Calculated properties

Q: What does DFT-r2SCAN give for TaIr (Pmma)?
A: The negative ratio of transverse to axial strain is 0.36, the density is 19.5 g/cm3 and the bulk modulus under hydrostatic loading is 292 GPa.

Task: estimate the DFT-r2SCAN result for Gd3In5O12 (Ia-3d).
Answer: 5d-projected electron count per Gd site in the occupied bands 1.1, barycentre of the filled part of the Gd 5d band referenced to the valence band edge E$_{v}$ -2.45 eV, 4f-projected electron count per Gd site in the occupied bands 7.1, barycentre of the filled part of the Gd 4f band referenced to the valence band edge E$_{v}$ -2.60 eV, 5s-projected electron count per In site in the occupied bands 0.6 and barycentre of the filled part of the In 5s band referenced to the valence band edge E$_{v}$ -4.49 eV

Task: estimate the r²SCAN+rVV10 result for rutile SnO2 (P42/mnm).
Answer: E$_{form}$ -1.95 eV/atom
When it is measured, the formation enthalpy is -577.6 kJ/mol (298 K).

Q: What does r²SCAN with HSE06 band edges give for an O vacancy in laurionite-type lead iodide hydroxide?
A: The zero-phonon energy for hole capture at a centre of charge -2 is 3.24 eV, the lattice relaxation energy for hole capture by the -2 charge state is 0.71 eV, the ⟨ħω⟩ (h⁺ capture, initial q = -2) is 35 meV, the crossing-point barrier for nonradiative multiphonon hole capture by the center in charge state -2 is 2.26 eV, the emission peak energy for radiative hole capture in charge state -2 is 2.53 eV and the full width at half maximum of the emission band at room temperature for hole capture at charge -2 is 0.48 eV.

Q: What does r²SCAN+rVV10 give for Cs$_{2}$HgGeTe$_{4}$ (I$\bar{4}$2m)?
A: The shortest Ge–Te distance is 2.62 Å, the shortest Hg–Te distance is 2.88 Å and the shortest Cs–Cs bond length is 3.71 Å.

Task: estimate the r²SCAN+rVV10 result for lizardite (Mg$_{3}$Si$_{2}$O$_{5}$(OH)$_{4}$) (P31m).
Answer: Mg-projected mean phonon frequency 350 1/cm, H-projected mean phonon frequency 1644 1/cm, Si-projected mean phonon frequency 590 1/cm and O-projected mean phonon frequency 492 1/cm

Task: estimate the DFT-r2SCAN result for CsNdO$_{2}$ (P6$_{3}$/mmc) (300 K).
Answer: phonon frequency below which 50% of the heat is carried for a grain size of 100 nm 80 1/cm and phonon frequency below which 90% of the heat is carried for a grain size of 100 nm 164 1/cm

Task: estimate the DFT-r2SCAN result for WMo (Fd$\bar{3}$m).
Answer: lightness (L*) 80, CIE 1976 a* coordinate 1, b* coordinate in CIELAB colour space 1 and chroma C* 1